r2SCAN with HSE06 band edges gives a Si_N center in SrSiN2 in P21/c (4e Wyckoff site, (x, y, z) = (0.28, 0.73, 0.12)) (remark: further charges may be stable) a zero phonon line (electron capture at charge 0) of 2.21 eV, a relaxation energy (electron capture at charge 0) of 0.69 eV, a mean phonon energy (electron capture at charge 0) of 61 meV, a lower bound on the Huang Rhys factor (electron capture at charge 0) of 11.4 and an emission peak if radiative (electron capture at charge 0) of 1.52 eV.
r2SCAN with HSE06 band edges predicts that interstitial Y in Y3Cu3Sb4 in I-43d has a zero phonon line (hole capture at charge +2) of 0.41 eV, a relaxation energy (hole capture at charge +2) of 0.05 eV, an emission peak if radiative (hole capture at charge +2) of 0.36 eV and an emission width at 300 K (hole capture at charge +2) of 0.12 eV.
r2SCAN+rVV10 with HSE06 band edges predicts that an O_N center in C9H7AgN2 in P21 (2a (0.02, 0.51, 0.29)) has a zero phonon line (hole capture at charge 0) of 1.99 eV, a relaxation energy (hole capture at charge 0) of 0.34 eV, a mean phonon energy (hole capture at charge 0) of 120 meV, a classical barrier to nonradiative capture (hole capture at charge 0) of 1.99 eV, an emission peak if radiative (hole capture at charge 0) of 1.65 eV and an emission width at 300 K (hole capture at charge 0) of 0.48 eV.
r2SCAN with HSE06 band edges predicts that a Te_Bi center in Y3BiO3 in C2/m has a zero phonon line (hole capture at charge 0) of 0.55 eV, a relaxation energy (hole capture at charge 0) of 0.17 eV, an emission peak if radiative (hole capture at charge 0) of 0.38 eV and an emission width at 300 K (hole capture at charge 0) of 0.22 eV.
r2SCAN+rVV10 with HSE06 band edges predicts that a Sn_Sb center in ordered Sb2Se0.75S2.25 in P-1 (2i Wyckoff site with reduced coordinates (0.14, 0.82, 0.53)) has a zero phonon line (electron capture at charge 0) of 1.21 eV, a relaxation energy (electron capture at charge 0) of 0.41 eV, a mean phonon energy (electron capture at charge 0) of 27 meV, a lower bound on the Huang Rhys factor (electron capture at charge 0) of 15.2, a classical barrier to nonradiative capture (electron capture at charge 0) of 0.39 eV and an emission peak if radiative (electron capture at charge 0) of 0.80 eV.
r2SCAN with HSE06 band edges gives a V_Mo center in SrMoN3 in P1 (1a (0.48, 0.51, 0.98)) (remark: further charges may be stable) a zero phonon line (electron capture at charge +3) of 0.86 eV, a relaxation energy (electron capture at charge +3) of 0.39 eV, a mean phonon energy (electron capture at charge +3) of 58 meV, a classical barrier to nonradiative capture (electron capture at charge +3) of 0.15 eV, an emission peak if radiative (electron capture at charge +3) of 0.48 eV and an emission width at 300 K (electron capture at charge +3) of 0.39 eV.
r2SCAN with HSE06 band edges predicts that a N_O center in SrWO4 in P4/nbm (remark: further charges may be stable) has a zero phonon line (electron capture at charge 0) of 2.67 eV, a relaxation energy (electron capture at charge 0) of 1.20 eV, a mean phonon energy (electron capture at charge 0) of 63 meV, a lower bound on the Huang Rhys factor (electron capture at charge 0) of 18.9, a classical barrier to nonradiative capture (electron capture at charge 0) of 0.45 eV and an emission peak if radiative (electron capture at charge 0) of 1.47 eV.
r2SCAN with HSE06 band edges gives a Ge_P center in α-CdP2 (4a (0.12, 0.44, 0.35)) a zero phonon line (electron capture at charge 0) of 1.39 eV, a relaxation energy (electron capture at charge 0) of 0.17 eV, a mean phonon energy (electron capture at charge 0) of 22 meV, a lower bound on the Huang Rhys factor (electron capture at charge 0) of 7.7, a classical barrier to nonradiative capture (electron capture at charge 0) of 2.22 eV and an emission peak if radiative (electron capture at charge 0) of 1.22 eV.
r2SCAN with HSE06 band edges predicts that a Zr_i center in orthorhombic perovskite SrZrO3 in Pnma (remark: further charges may be stable) has a zero phonon line (hole capture at charge +2) of 4.14 eV, a relaxation energy (hole capture at charge +2) of 0.92 eV, an emission peak if radiative (hole capture at charge +2) of 3.22 eV and an emission width at 300 K (hole capture at charge +2) of 0.59 eV.
r2SCAN with HSE06 band edges predicts that a Rh_Al center in alpha-Al2O3 in R-3c (remark: further charges may be stable) has a zero phonon line (hole capture at charge -1) of 5.58 eV, a relaxation energy (hole capture at charge -1) of 1.50 eV, a mean phonon energy (hole capture at charge -1) of 77 meV, a lower bound on the Huang Rhys factor (hole capture at charge -1) of 19.4, a classical barrier to nonradiative capture (hole capture at charge -1) of 2.78 eV and an emission peak if radiative (hole capture at charge -1) of 4.08 eV.
r2SCAN with HSE06 band edges predicts that La on Sc's site in La2ScAlO6 in P21/c (remark: further charges may be stable) has a zero phonon line (electron capture at charge +1) of 5.11 eV, a relaxation energy (electron capture at charge +1) of 1.36 eV, a mean phonon energy (electron capture at charge +1) of 63 meV, a lower bound on the Huang Rhys factor (electron capture at charge +1) of 21.4, a classical barrier to nonradiative capture (electron capture at charge +1) of 2.60 eV and an emission peak if radiative (electron capture at charge +1) of 3.75 eV.
r2SCAN with HSE06 band edges gives F on O's site in orthorhombic Ba2SiO4 in Pnma (site 4c at 0.19 0.25 0.43) a zero phonon line (hole capture at charge -1) of 4.64 eV, a relaxation energy (hole capture at charge -1) of 1.31 eV, a mean phonon energy (hole capture at charge -1) of 70 meV, a lower bound on the Huang Rhys factor (hole capture at charge -1) of 18.6, a classical barrier to nonradiative capture (hole capture at charge -1) of 2.12 eV and an emission peak if radiative (hole capture at charge -1) of 3.33 eV.
r2SCAN with HSE06 band edges predicts that a Cu_i center in Ca4(CN2)N2 in Pnma (remark: further charges may be stable) has a zero phonon line (hole capture at charge -3) of 2.49 eV, a relaxation energy (hole capture at charge -3) of 0.84 eV, a mean phonon energy (hole capture at charge -3) of 69 meV, a classical barrier to nonradiative capture (hole capture at charge -3) of 0.81 eV, an emission peak if radiative (hole capture at charge -3) of 1.65 eV and an emission width at 300 K (hole capture at charge -3) of 0.61 eV.
r2SCAN with HSE06 band edges gives a Mg_Al center in Al2MoO6 in P42/mnm (remark: further charges may be stable) a zero phonon line (electron capture at charge 0) of 1.75 eV, a relaxation energy (electron capture at charge 0) of 0.96 eV, a mean phonon energy (electron capture at charge 0) of 58 meV, a lower bound on the Huang Rhys factor (electron capture at charge 0) of 16.4, a classical barrier to nonradiative capture (electron capture at charge 0) of 0.16 eV and an emission peak if radiative (electron capture at charge 0) of 0.79 eV.
r2SCAN with HSE06 band edges gives a C_Sn center in rutile SnO2 (remark: further charges may be stable) a zero phonon line (electron capture at charge +1) of 1.56 eV, a relaxation energy (electron capture at charge +1) of 0.69 eV, a mean phonon energy (electron capture at charge +1) of 63 meV, a lower bound on the Huang Rhys factor (electron capture at charge +1) of 11.1, a classical barrier to nonradiative capture (electron capture at charge +1) of 0.27 eV and an emission peak if radiative (electron capture at charge +1) of 0.87 eV.
r2SCAN with HSE06 band edges gives V on Sc's site in Sc2W3O12 in Pbcn a zero phonon line (electron capture at charge +1) of 3.02 eV, a relaxation energy (electron capture at charge +1) of 0.75 eV, a mean phonon energy (electron capture at charge +1) of 100 meV, a lower bound on the Huang Rhys factor (electron capture at charge +1) of 7.4, a classical barrier to nonradiative capture (electron capture at charge +1) of 1.74 eV and an emission peak if radiative (electron capture at charge +1) of 2.28 eV.
r2SCAN with HSE06 band edges predicts that Mo on As's site in SrAs2O6 in P-31m has a zero phonon line (hole capture at charge 0) of 3.00 eV, a relaxation energy (hole capture at charge 0) of 0.96 eV, a mean phonon energy (hole capture at charge 0) of 77 meV, a lower bound on the Huang Rhys factor (hole capture at charge 0) of 12.5 and an emission peak if radiative (hole capture at charge 0) of 2.04 eV.
HSE06 hybrid DFT predicts that Li on Si's site in 4H-SiC in P63mc (site 2a at 0 0 0) has a zero phonon line (electron capture at charge -1) of 1.59 eV, a relaxation energy (electron capture at charge -1) of 0.30 eV, a mean phonon energy (electron capture at charge -1) of 68 meV, a lower bound on the Huang Rhys factor (electron capture at charge -1) of 4.4, a classical barrier to nonradiative capture (electron capture at charge -1) of 1.40 eV and an emission peak if radiative (electron capture at charge -1) of 1.29 eV.
r2SCAN with HSE06 band edges predicts that an In_i center in cubic ZnIn2S4 (remark: further charges may be stable) has a zero phonon line (hole capture at charge +2) of 1.40 eV, a relaxation energy (hole capture at charge +2) of 0.31 eV, a mean phonon energy (hole capture at charge +2) of 35 meV, a lower bound on the Huang Rhys factor (hole capture at charge +2) of 8.9, a classical barrier to nonradiative capture (hole capture at charge +2) of 0.94 eV and an emission peak if radiative (hole capture at charge +2) of 1.08 eV.
r2SCAN+rVV10 with HSE06 band edges predicts that a V_S center in ordered Mg0.25Cd0.75S in P-43m has a zero phonon line (hole capture at charge +1) of 1.75 eV, a mean phonon energy (hole capture at charge +1) of 13 meV and a classical barrier to nonradiative capture (hole capture at charge +1) of 0.07 eV.
r2SCAN with HSE06 band edges predicts that a Mg_Sc center in Sc2WO6 in P42/mnm (remark: further charges may be stable) has a zero phonon line (electron capture at charge 0) of 3.28 eV, a relaxation energy (electron capture at charge 0) of 1.38 eV, a mean phonon energy (electron capture at charge 0) of 50 meV, a lower bound on the Huang Rhys factor (electron capture at charge 0) of 27.6, a classical barrier to nonradiative capture (electron capture at charge 0) of 0.66 eV and an emission peak if radiative (electron capture at charge 0) of 1.90 eV.
r2SCAN with HSE06 band edges predicts that a V_O center in Ca7NbSi4O17F in Pc (2a (0.64, 0.27, 0.18)) (remark: further charges may be stable) has a zero phonon line (hole capture at charge +1) of 3.34 eV, a relaxation energy (hole capture at charge +1) of 1.57 eV, a mean phonon energy (hole capture at charge +1) of 61 meV, an emission peak if radiative (hole capture at charge +1) of 1.77 eV and an emission width at 300 K (hole capture at charge +1) of 0.80 eV.
DD-RSH-CAM gives a V_O center in brownmillerite-type Ca2Al2O5 (Wyckoff position 8c at (0.01, 0.75, 0.24)) (remark: further charges may be stable) a zero phonon line (hole capture at charge +1) of 4.33 eV, a relaxation energy (hole capture at charge +1) of 1.57 eV, a mean phonon energy (hole capture at charge +1) of 69 meV, a lower bound on the Huang Rhys factor (hole capture at charge +1) of 22.7, a classical barrier to nonradiative capture (hole capture at charge +1) of 1.21 eV and an emission peak if radiative (hole capture at charge +1) of 2.76 eV.
r2SCAN with HSE06 band edges predicts that a N_O center in Y6TeO12 in R-3 (frac. coords [0.04, 0.18, 0.89], Wyckoff symbol 18f) has a zero phonon line (electron capture at charge 0) of 2.70 eV and a mean phonon energy (electron capture at charge 0) of 55 meV.